Computed values

Ba6BiSb2P in P21/c / r²SCAN+rVV10 / elastic tensor component C44 10.4 GPa / elastic tensor component C55 4.9 GPa / elastic tensor component C66 12.8 GPa / elastic tensor component C15 -0.6 GPa / elastic tensor component C25 -2.3 GPa / elastic tensor component C35 1.6 GPa
Ba2Zn2As2O in C2/m / DFT-r2SCAN / elastic tensor component C11 117 GPa / elastic tensor component C12 22.9 GPa / elastic tensor component C13 34.7 GPa / elastic tensor component C22 130 GPa / elastic tensor component C23 37.6 GPa / elastic tensor component C33 77.3 GPa
copper tantalum sulfide (CuTa4S8) in F-43m / DFT-r2SCAN / elastic tensor component C11 134 GPa / elastic tensor component C12 76.7 GPa / elastic tensor component C44 51.1 GPa
beta-PtI2 / r²SCAN+rVV10 / elastic tensor component C44 16.6 GPa / elastic tensor component C55 10.9 GPa / elastic tensor component C66 18.8 GPa / elastic tensor component C15 -0.5 GPa / elastic tensor component C25 4.9 GPa / elastic tensor component C35 -5.9 GPa